Task: estimate the r2SCAN+D3(BJ) result for the (110) surface plane of chalcopyrite CGSe [I-42d] (8.0 Å slab) (remark: doubtful: it includes the strain energy of another functional's geometry).
Answer: surface energy 0.58 J/m2

Q: What does r2SCAN meta-GGA give for the (211) surface plane of B4AsP3 [P-43m] (remark: may be polar)?
A: The surface energy is 2.27 J/m2.

Q: What does r2SCAN+rVV10 give for the (130) surface of LaMg2Pd [Cmcm]?
A: The surface energy is 1.10 J/m2.

Q: What does PET-OMat-S+D3(BJ) (machine-learned potential) give for the (110) surface plane of GaP (gallium monophosphide) (11.7 Å slab)?
A: The surface energy is 1.03 J/m2.
Experimentally, it has a surface energy of 1.9 J/m² (zinc-blende, (110) face).

Q: What does SevenNet-l3i5 (machine-learned potential) give for the (001) surface plane of ordered CoGe0.5Si0.5 [P2_1] (9.0 Å slab)?
A: The surface energy is 1.58 J/m2.

Q: What does r2SCAN meta-GGA give for the (10-10) surface plane of ScHf10N12 [P-31m]?
A: The surface energy is 2.43 J/m2.

Q: What does r2SCAN+rVV10 give for the (010) surface plane of RuTeSe [Pmn2_1] (18.5 Å slab)?
A: The surface energy is 1.34 J/m2.

Q: What does r2SCAN+rVV10 give for the (001) surface of BaIr2Ge2 [I4/mmm] (another cut)?
A: The surface energy is 1.14 J/m2.

Q: What does r2SCAN meta-GGA give for the (110) surface of LiPtIn2 [Fm-3m]?
A: The surface energy is 0.74 J/m2.

Task: estimate the GGA-PBE result for the (311) surface plane of LiMg2Si [Fm-3m] (alternate slab termination).
Answer: surface energy 0.17 J/m2

Q: What does revPBE give for the (10-10) surface plane of NaHg2 [P6/mmm] (17.9 Å slab)?
A: The surface energy is 0.71 J/m2.

Task: estimate the LAK result for the (100) surface plane of LiC [Immm] (5.4 Å slab) (remark: doubtful: it includes the strain energy of another functional's geometry).
Answer: surface energy 0.60 J/m2

Q: What does r2SCAN+rVV10 give for the (010) surface plane of Hf2Ge3Se [Cmcm]?
A: The surface energy is 0.56 J/m2.

Task: estimate the DFT-LDA result for the (11-20) surface plane of wurtzite boron nitride (8.9 Å slab) (remark: doubtful: it includes the strain energy of another functional's geometry).
Answer: surface energy 2.73 J/m2

Q: What does r2SCAN meta-GGA give for the (103) surface plane of PrCu2Si2 [I4/mmm]?
A: The surface energy is 1.31 J/m2.

Q: What does PET-OMat-S (machine-learned potential) give for the (010) surface plane of MnWSi2 [Amm2] (9.0 Å slab)?
A: The surface energy is 2.23 J/m2.

Task: estimate the GGA-PBE result for the (10-10) surface plane of BaCu [P6_3/mmc] (3.9 Å slab).
Answer: surface energy 0.58 J/m2

Q: What does GGA-PBE give for the (110) surface plane of CsCl-type LaAg [Pm-3m]?
A: The surface energy is 0.74 J/m2.